Zr2Ta2NbNi [C2/m] by PBEsol => E_form -0.08 eV/atom
tetragonal ZrPt2In7 [I4/mmm] by r2SCAN (remark: metallic, and in good metals electrons carry most of the heat) => bulk-to-shear modulus ratio 2.59, compressional wave velocity 3.90 km/s, transverse sound velocity 1.97 km/s, Debye-averaged speed of sound 2.21 km/s, Debye temperature (ΘD) 234 K, minimal lattice thermal conductivity (k_min) 0.55 W m-1 K-1
cubic NdBe13 [Fm-3c] by r2SCAN => shear modulus 127 GPa, elastic modulus 277 GPa, Poisson's coefficient ν 0.09, density ρ 3.17 g/cm^3, incompressibility K 111 GPa, elastic anisotropy (universal index) 0.00 [measured: density = 3.126 g/cm³ (X-ray density)]
tetragonal Tl4GaBr5 [I4/mmm] by r²SCAN+rVV10 => electron effective mass mn* (density of states) 0.92 m₀, Nc at 300 K 2.2e+19 cm⁻³, energy difference between the first and second conduction bands 0.05 eV, hole effective mass 0.61 m₀, hole DOS effective mass 1.3 m₀, NV (300 K) 3.9e+19 cm⁻³
cubic Lu3SnO [Pm-3m] by r2SCAN (remark: the magnetic order is undecided) => net magnetic moment μ 0.09 Bohr magnetons per atom
nickel(110)/hexagonal molybdenum ditelluride (0001) junction by r²SCAN+rVV10 => shortest distance across the interface 2.38 Å, dipole potential step across the interface -0.03 eV
Ba3InAs3 [Pnma], (100) surface by r²SCAN+rVV10 => γ_surf 0.45 J m-2
ZnBPO [R3m] by r2SCAN => E_form -1.04 eV/atom
InGa6Al [Amm2] by r2SCAN => lightness (L*) 96, CIE a* 0.00, colour coordinate b* 0.00, C* value in CIELAB color space 0.00
tetragonal HfTiZnGa [I-4m2] by HSE03+SOC => calculated band gap 0.00 eV
β-NaFeO2-type CdGeN2, C substituting for N (C_N), Wyckoff 4a, (x, y, z) = (0.11, 0.16, 0.42), μi fixed by the compound's decomposition products by r²SCAN with HSE06 band edges => charge-state +3 formation energy (EF at the VB maximum) 1.31 eV, charge-state +2 formation energy (EF at the VB maximum) 2.28 eV, charge-state 0 formation energy (EF at the VB maximum) 3.06 eV, charge-state -1 formation energy (EF at the VB maximum) 4.54 eV
cubic RhPdCuZn [F-43m] by r2SCAN => E_form -0.26 eV/atom
GaWO4F [P4/nmm] by PBEsol => hole conductivity effective mass (directional harmonic mean) 2.224 m₀, Hill-averaged shear modulus GH 46.74 GPa, Young's modulus E in the Hill approximation 121.5 GPa, c11 223.0 GPa, c12 82.06 GPa, c13 60.25 GPa
tetragonal Sc5InSi2 [I4/mcm] by r2SCAN => maximum ρλ over the transport axes 44.1 ×10⁻¹⁶ Ω m², transport spin polarisation -12 %
Cu3Se2S [Cmcm] by r2SCAN => elastic constant C44 20.6 GPa, elastic constant C55 14.9 GPa, elastic constant C66 20.8 GPa
monoclinic NaSr2AcTe2Se2 [P2/m] by HSE06 => highest Γ-point phonon frequency of the simulation cell 173.2 cm-1, mixing enthalpy with respect to P2/m NaSr2AcTe4 and P2/m NaSr2AcSe4 9.440 meV/atom